Task: estimate the r2SCAN+rVV10 result for monoclinic C5H7N3O3 (P21/c).
Answer: unit cell volume (Z = 4) 641.5 Å³

Task: estimate the r2SCAN+rVV10 result for triclinic C18H16N2S2 (P-1).
Answer: unit cell volume 712.1 Å³, number of atoms in the cell 76 and volume per atom 9.370 Å³

Q: What does MACE-MPA-0 (machine-learned potential) give for tetragonal TaTiSr2O6 (P4/mmm)?
A: The unit cell volume (Z = 1) is 129.4 Å³.

Q: What does PET-OMAD-S (machine-learned potential) give for trigonal CdMgSe2 (P3m1)?
A: The unit cell volume (4 atoms) is 108.7 Å³.